Computed values

NiCr₅S₈ (P2/m) (at 300 K) was studied in r²SCAN (remark: metallic, and in good metals electrons carry most of the heat; the lattice part leaves out scattering by electrons, so may be too high), where its lattice thermal conductivity equals 5.2 W/(m K), its isotopically pure lattice thermal conductivity equals 5.2 W/(m K), its lattice thermal conductivity in 100 nm grains equals 3.7 W/(m K), its lattice thermal diffusivity equals 2.3 mm²/s, its isochoric heat capacity equals 2.21 MJ/(m³ K) and its heat capacity weighted anharmonic linewidth percent of frequency equals 1.5. Within r²SCAN, Gd3CdAlS7 (P63) (at 600 K) is found to have a lattice thermal conductivity (a) of 0.76 W/(m K), a lattice thermal conductivity (b) of 0.76 W/(m K) and a lattice thermal conductivity (c) of 1.0 W/(m K). Within r2SCAN+rVV10, GeAsP (C2) (at 600 K) is found to have a lattice thermal conductivity (a) of 2.5 W/(m K), a lattice thermal conductivity (b) of 10 W/(m K) and a lattice thermal conductivity (c) of 9.6 W/(m K). Ba₄TiP₄ (P-43n) (at 600 K) was studied in r2SCAN+rVV10, where its lattice thermal conductivity equals 1.1 W/(m K), its isotopically pure lattice thermal conductivity equals 1.1 W/(m K), its lattice thermal conductivity in 100 nm grains equals 0.76 W/(m K), its lattice thermal diffusivity equals 0.83 mm²/s, its isochoric heat capacity equals 1.28 MJ/(m³ K) and its heat capacity weighted anharmonic linewidth percent of frequency equals 6.2.